Within r2SCAN, La2Pd4Al5 in Fmmm is found to have a ρph(300 K) along the best-conducting direction (r2SCAN, SOC-corrected where applicable) of 26.73 μΩ-cm.